Simulation summary

Within r2SCAN, intermetallic LaMgPdCu (R3m, no. 160) is found to have a resistivity–mean free path product along the worst axis of 27.0 ×10⁻¹⁶ Ω m².
Within r2SCAN, Ru3Rh2Pt (C2/m) is found to have a resistivity–mean free path product along the worst axis of 6.78 ×10⁻¹⁶ Ω m².
Within r2SCAN, intermetallic Ba2AgIn2 (C2/m, no. 12) is found to have a resistivity–mean free path product along the worst axis of 53.1 ×10⁻¹⁶ Ω m².
Within r2SCAN, the zirconium platinum carbide Zr6PtC4 (Cmcm, no. 63) is found to have a resistivity–mean free path product along the worst axis of 61.9 ×10⁻¹⁶ Ω m².